DFT results

We ran r2SCAN on rhombohedral Au₃InPd₆ (No. 166) and found that its net moment is 0.00 μB per formula unit. We ran HSE06 on CaMgCdP2 (P3m1) and found that its net moment is 0.00 μB per formula unit. When NiPd2Co (P-6m2) is calculated with PBE (remark: another spin order may be lower), the net moment is 3.27 μB per formula unit. We ran r²SCAN+rVV10 on triclinic Br₃PtS₄SbSi (No. 2) and found that its net moment is 0.00 μB per formula unit. We ran PBE on hexagonal CoCuNi₂ (No. 187) (remark: another spin order may be lower) and found that its net moment is 2.72 μB per formula unit. When orthorhombic AlTaV (No. 74) is calculated with r2SCAN, the net moment is 0.00 μB per formula unit. When orthorhombic perovskite O₃RhTm is calculated with r²SCAN+rVV10 (remark: 4f moments left out), the net moment is 0.00 μB per formula unit. We ran r²SCANh on WGe2 (Pnma) and found that its net moment is 0.00 μB per formula unit. When TiNbMoCo (F-43m) is calculated with r2SCAN, the net moment is 0.42 μB per formula unit. When trigonal C₉Hf₅Ta₂W₂ (No. 164) is calculated with r2SCAN, the net moment is 0.00 μB per formula unit. When Mo2Ag2NiAl3 (P4mm) is calculated with WC (remark: another spin order may be lower), the net moment is 1.07 μB per formula unit. When ZrRhIr2Au2 (C2/m) is calculated with r2SCAN, the net moment is 0.00 μB per formula unit. We ran r2SCAN on Bi2CoMnO6 (R3) and found that its net moment is 0.00 μB per formula unit. We ran vdW-DF2 on rhombohedral Ca₃LiO₆Os (No. 167) (remark: in its own antiferromagnetic order) and found that its net moment is 0.00 μB per formula unit. We ran r2SCAN on TiCo2Ga (I4/mmm) (remark: other calculations of this phase find no net moment) and found that its net moment is 1.02 μB per formula unit. We ran MS-PBEl on UPdSb2 (P4/nmm) and found that its net moment is 0.00 μB per formula unit. We ran r2SCAN on monoclinic Br₂Cd₂Sb (No. 14) and found that its net moment is 0.00 μB per formula unit. When tetragonal Co₇Pb (No. 139) is calculated with r2SCAN (remark: another spin order may be lower), the net moment is 12.45 μB per formula unit. When orthorhombic Li₄MgO₃ (No. 60) is calculated with HSE06, the net moment is 0.00 μB per formula unit. We ran r2SCAN on AgCrGe2O6 (C2/c) (remark: another spin order may be lower) and found that its net moment is 3.0 μB per formula unit. When orthorhombic CuLa₃Sn₂ (No. 62) is calculated with r²SCAN+rVV10, the net moment is 1.91 μB per formula unit. When tetragonal Ni₉Pd₂Pt (No. 123) is calculated with v2-sregTM, the net moment is 7.63 μB per formula unit. When hexagonal CoN₂Re (No. 187) is calculated with r2SCAN (remark: the magnetic order is undecided), the net moment is 2.0 μB per formula unit. We ran PBE on Na2CO3 (P63/mcm) and found that its net moment is 0.00 μB per formula unit. We ran HSE06 on monoclinic ZnInGaO₄ (IGZO) (No. 10) and found that its net moment is 0.00 μB per formula unit. We ran PBEsol on monoclinic Co₃FeMnPd₃ (No. 10) (remark: another spin order may be lower) and found that its net moment is 12.27 μB per formula unit. We ran r²SCAN+rVV10 on tetragonal CaCl₄Sr (No. 88) and found that its net moment is 0.00 μB per formula unit. When cubic LaMn₂ (No. 227) is calculated with r²SCAN+SOC (remark: not the ground state), the net moment is 6.26 μB per formula unit. We ran PBE+U on orthorhombic Ba₂GdInTl₁₀ (No. 71) and found that its net moment is 0.00 μB per formula unit. When triclinic C₇S₈SiY₁₆ (No. 2) is calculated with HSE06, the net moment is 0.00 μB per formula unit. We ran r2SCAN on rhombohedral Mg₃(BO₃)₂ (trimagnesium diborate) (No. 167) and found that its net moment is 0.00 μB per formula unit. When cubic NiSnTe (No. 198) is calculated with r2SCAN, the net moment is 0.00 μB per formula unit.